Simulation summary

G0W0 with the Bethe-Salpeter equation (from r2SCAN) run on Al2BaSiS6 (space group P1) finished: G0W0-BSE energy of the first direct exciton = 4.47 eV, calculated exciton binding energy included in the optical gap = 0.31 eV